Simulation summary

r²SCAN+rVV10 run on InAlN2 (100) surface (Pna21) finished: surface electron affinity (semilocal DFT) = 3.85 eV, VBM depth below vacuum (semi-local functional) = 5.89 eV
r²SCAN+SOC run on Ni2W(CN)8 (I4/mcm) finished: band gap E_g including spin-orbit coupling (r2SCAN) = 1.18 eV
r2SCAN run on Y3Mg2RhIr2Zn (Amm2) finished: N(E_F) including spin-orbit coupling = 0.48 per eV per atom, cohesive energy with SOC = 4.61 eV atom⁻¹
r2SCAN run on Ta2V3Si (11-20) surface (P63/mmc), terminated by half a layer of V, with Ta2VSi beneath finished: γ_surf = 2.7 J m-2
r²SCAN+rVV10 run on Mg2NbN3 (001) surface (Cmcm) finished: valence band maximum below the vacuum level = 5.0 eV
r²SCAN+rVV10 run on BaZrO3(100) on top of NiF2(100) finished: ideal work of separation (W_sep) = 1.06 J m-2, shortest film–substrate distance = 2.03 angstrom, interface dipole = -2.05 eV
HSE06 run on LaLiSTe (R-3m), under biaxial strain of +1.5% in the (10-10) plane, other dimensions fixed finished: lowest optical phonon frequency at Γ (imaginary shown as negative) = 52.75 cm⁻¹
r²SCAN+U run on AcNiIrO6 (P312) finished: V_zz at the Ni nucleus = 6.28 ×10²¹ V/m², asymmetry parameter η of the Ni EFG tensor = 0.09, Ni quadrupolar coupling magnitude = 24.6 MHz, highest nuclear quadrupole resonance frequency of nickel = 12.3 MHz, V_zz at the Ac nucleus = -27.5 ×10²¹ V/m², asymmetry parameter η of the Ac EFG tensor = 0.01
isotropic Eliashberg theory in r²SCAN run on Pt2CuIn (P4/mmm) finished: isotropic Eliashberg T_c = 0.0 K
r2SCAN run on La3Ag3Zn (C2/m) finished: calculated energy gap = 0.0 eV
r²SCAN+SOC run on BiInF6 (R-3) finished: spin splitting of the valence band = 0.00 meV, valence-band spin-splitting coefficient α = 0.00 eV Å, conduction-band spin splitting Δ_c = 0.00 meV, CB spin-splitting coefficient α = 0.00 eV Å
rVV10 run on C5H3Cl2HgI2N (C2/c) finished: harmonic average of the effective mass of holes over crystal directions = 1.097 m0
r²SCAN+rVV10 run on C14H14BrF3O2 (P-1) finished: V_zz at the Br nucleus = 73.0 ×10²¹ V/m², asymmetry parameter η of the Br EFG tensor = 0.08, Br quadrupolar coupling magnitude = 545 MHz, highest nuclear quadrupole resonance frequency of bromine = 273 MHz
r²SCAN+U run on CuNiF4 (P21/c) finished: hole mass 7° off the ab-plane normal = 4.5 m0, effective mass of holes in the b direction = 7.6 m0, hole effective mass m_h* at 7° from [100] = 8.6 m0
mTASK run on RbCr5S8 (C2/m) finished: total magnetic moment per atom = 1.1 Bohr magnetons per atom
r2SCAN run on Ba0.631Ca0.369O (Fm-3m), randomly mixed alloy finished: formation energy = -2.8 eV atom⁻¹
r2SCAN run on ScCuIn2 (Cmcm) finished: minimum copper–indium bond distance d_min = 2.66 angstrom, minimum scandium–copper bond distance d_min = 2.92 angstrom
r2SCAN run on CaMo2O7 (P21) finished: V_zz at the Ca nucleus = 3.22 ×10²¹ V/m², asymmetry parameter η of the Ca EFG tensor = 0.79, Ca quadrupolar coupling magnitude = 3.18 MHz, highest nuclear quadrupole resonance frequency of calcium = 0.636 MHz
LDA run on AuLiIn2O4 (P-6m2), P = 4 GPa finished: D(E) averaged from about 0.2 eV below to about 0.2 eV above E_F = 0.112 states/eV per atom
the RPA on the bulk modulus (on r²SCAN's orbitals) run on sulvanite Cu3NbS4 (P-43m) finished: B_RPA = 42.3 GPa
PET-OMAD-S (machine-learned potential) run on In3PAsSb (Cm) finished: Debye temperature from elastic wave velocities = 227.6 K
r2SCAN run on Cs5KAsI3 (Amm2) finished: calculated E_g (direct) = 0.93 eV
r²SCAN+SOC run on Mg4HgS5 (R3m) finished: intrinsic carrier concentration at 900 K = 1.5e+15 cm⁻³
r²SCAN shifted to the HSE06 gap run on YZn3P3 (P63/mmc) finished: calculated absorption edge offset above E_g = 1.28 eV, direct optical absorption onset E_onset at 10 μm⁻¹ = 2.41 eV, coefficient of direct absorption for 589 nm light = 1.8 per μm, ideal solar cell efficiency for a 0.5 μm thick absorber with direct absorption only = 5.7 %
r2SCAN run on YSi3 (I4/mmm), Y-site W (W(Y)) (17-fold site), on 1 of 8 sublattice sites finished: D(E) averaged from about 0.4 eV below to about 0.4 eV above E_F = 0.363 states/eV per atom
r²SCAN+rVV10 run on BaCaIr2Si2 (P4mm) finished: avg. Bader charge (Ba) = 1.04 e, avg. Bader charge (Ca) = 1.26 e, avg. Bader charge (Ir) = -1.54 e, avg. Bader charge (Si) = 0.39 e
r2SCAN run on Sr2ScSnO6 (Fm-3m) finished: real part of the dielectric constant at a wavelength of 633 nm = 2.0, Im(ε) at 633 nm = 0.11
r2SCAN run on Ca3AgAu4 (P4/mmm) finished: avg. Bader charge (Ca) = 1.40 e, avg. Bader charge (Ag) = 0.01 e, avg. Bader charge (Au) = -1.05 e
r2SCAN run on Sr2Ni3GaGe4 (P-4m2) finished: unscreened Drude plasma energy = 4.58 eV, minimum Drude plasma frequency over polarization directions = 3.32 eV, lowest plasmon frequency = 14.40 eV, −ε_1/ε_2 at 633 nm = 0.31, fraction of incident sunlight absorbed by an opaque specimen = 42 %, visible light transmittance of a 10 nm film = 39 %
r2SCAN run on ZnCoON (P4/nmm) finished: minimum cobalt–nitrogen bond distance d_min = 1.84 angstrom, minimum cobalt–oxygen bond distance d_min = 1.99 angstrom, minimum zinc–nitrogen bond distance d_min = 2.06 angstrom
r2SCAN run on cubic diamond (C), Al-vacancy complex (Va(C)–Al(C)) finished: E_bind (isolated defects minus complex) for (Al(C)–Va(C))^+1 from Al(C)^0 + Va(C)^+1 = 7.09 eV, E_bind (isolated defects minus complex) for (Al(C)–Va(C))^0 from Al(C)^0 + Va(C)^0 = 7.16 eV, E_bind (isolated defects minus complex) for (Al(C)–Va(C))^-1 from Al(C)^-1 + Va(C)^0 = 6.73 eV, E_bind (isolated defects minus complex) for (Al(C)–Va(C))^-2 from Al(C)^-1 + Va(C)^-1 = 6.11 eV
r2SCAN run on Ba2MoO5 (P1) finished: elastic modulus c44 = 23.8 GPa, elastic modulus c55 = 17.8 GPa, elastic modulus c66 = 36.5 GPa, elastic modulus c14 = 0.0 GPa, elastic modulus c15 = 0.6 GPa, elastic modulus c16 = -0.1 GPa